Simulation summary

* Rh8ZnGeSi2 (space group Pm): DFT-PBEsol lowest principal resistivity ρ_min at room temperature (phonon scattering only) 43.94 μΩ-cm, ratio of the largest to the smallest principal resistivity 1.32, phonon-limited electrical resistivity at 77 K from the Ziman formula 7.32 μΩ-cm, temperature coefficient of resistivity (TCR) due to electron-phonon scattering at room temperature 0.366 % per K, Drude scattering time τ at room temperature 13.5 fs, ħω_p (PBEsol) 2.73 eV